Calculated properties

At the DFT (r2SCAN) level, orthorhombic ScTaO₄ (scandium orthotantalate) (#36) shows a conventional cell volume (Z = 4) of 304.8 Å³ and a volume per atom of 12.70 Å³.
At the PET-MAD-S 1.6 (machine-learned potential) level, monoclinic Ca₄P₂IBr (#10) shows a unit cell volume of 228.5 Å³ and a number of formula units Z of 1.